1. Sr3MnTiO7 (I4mm, tetragonal), at 300 kelvin: r²SCAN+U phonon thermal conductivity along the a axis 7.1 W/(m·K), lattice contribution to the b-axis thermal conductivity 7.1 W/(m·K), phonon thermal conductivity parallel to c 3.7 W/(m·K)
2. CsHoZnSe3 (Cmcm, orthorhombic), at 600 kelvin: r²SCAN+rVV10 lattice component of thermal conductivity (κ_l) 0.78 W/(m·K), isotopically pure κ_ph 0.78 W/(m·K), κ_ph with boundary scattering for 100 nm grains 0.68 W/(m·K), thermal diffusivity due to phonons 0.55 mm²/s, isochoric heat capacity per unit volume 1.40 MJ/(m³ K), anharmonic phonon line width in % of frequency (heat-capacity-weighted average) 4.4
3. Ca2AlNbO6 (P2_1/c, monoclinic), at 600 kelvin: r²SCAN phonon thermal conductivity along the a axis 3.7 W/(m·K), lattice contribution to the b-axis thermal conductivity 3.5 W/(m·K), phonon thermal conductivity parallel to c 3.7 W/(m·K)
4. Zn4BeS5 (I-4m2, tetragonal), at 300 kelvin: r²SCAN phonon thermal conductivity along the a axis 22 W/(m·K), lattice contribution to the b-axis thermal conductivity 22 W/(m·K), phonon thermal conductivity parallel to c 16 W/(m·K)
5. lithium aluminum selenide (Pna2_1, orthorhombic), at 600 kelvin: r²SCAN lattice component of thermal conductivity (κ_l) 4.1 W/(m·K), isotopically pure κ_ph 4.2 W/(m·K), κ_ph with boundary scattering for 100 nm grains 2.4 W/(m·K), thermal diffusivity due to phonons 2.4 mm²/s, isochoric heat capacity per unit volume 1.72 MJ/(m³ K), anharmonic phonon line width in % of frequency (heat-capacity-weighted average) 4.4
6. Nb3SeBr7 (P3m1, trigonal), at 300 kelvin: r²SCAN+rVV10 phonon thermal conductivity along the a axis 5.4 W/(m·K), lattice contribution to the b-axis thermal conductivity 5.4 W/(m·K), phonon thermal conductivity parallel to c 1.1 W/(m·K)
7. Y2BiIrO8 (Cmmm), at 600 K: r²SCAN lattice component of thermal conductivity (κ_l) 6.5 W/(m·K), isotopically pure κ_ph 6.5 W/(m·K), κ_ph with boundary scattering for 100 nm grains 4.8 W/(m·K), thermal diffusivity due to phonons 2.3 mm²/s, isochoric heat capacity per unit volume 2.83 MJ/(m³ K), anharmonic phonon line width in % of frequency (heat-capacity-weighted average) 3.4
8. Ba2AgAlS4 (P2_1/c, monoclinic), at 300 kelvin: r²SCAN+rVV10 phonon thermal conductivity along the a axis 0.94 W/(m·K), lattice contribution to the b-axis thermal conductivity 0.65 W/(m·K), phonon thermal conductivity parallel to c 0.87 W/(m·K)
9. InHf2(PO4)3 (R-3c), at 300 K: r²SCAN lattice component of thermal conductivity (κ_l) 0.98 W/(m·K), isotopically pure κ_ph 0.98 W/(m·K), κ_ph with boundary scattering for 100 nm grains 0.96 W/(m·K), thermal diffusivity due to phonons 0.51 mm²/s, isochoric heat capacity per unit volume 1.91 MJ/(m³ K)
10. La2MgHfO6 (P21/c), at 600 K: r²SCAN lattice component of thermal conductivity (κ_l) 2.2 W/(m·K), isotopically pure κ_ph 2.2 W/(m·K), κ_ph with boundary scattering for 100 nm grains 1.8 W/(m·K), thermal diffusivity due to phonons 0.74 mm²/s, isochoric heat capacity per unit volume 2.97 MJ/(m³ K), anharmonic phonon line width in % of frequency (heat-capacity-weighted average) 6.1
11. Y2TiVO6 (P21/c), at 600 K: r²SCAN+U phonon thermal conductivity along the a axis 2.9 W/(m·K), lattice contribution to the b-axis thermal conductivity 3.0 W/(m·K), phonon thermal conductivity parallel to c 2.7 W/(m·K)
12. Zr3Ni4Bi2Sb2 (I-42m, tetragonal), at 600 kelvin: r²SCAN lattice component of thermal conductivity (κ_l) 3.1 W/(m·K), isotopically pure κ_ph 3.1 W/(m·K), κ_ph with boundary scattering for 100 nm grains 2.1 W/(m·K), thermal diffusivity due to phonons 1.6 mm²/s, isochoric heat capacity per unit volume 1.96 MJ/(m³ K), anharmonic phonon line width in % of frequency (heat-capacity-weighted average) 1.6